DFT results

CaBe<sub>2</sub>N<sub>2</sub> (P4/mbm)
functional: HSE06 hybrid DFT
total spin moment per formula unit: 0.00 μB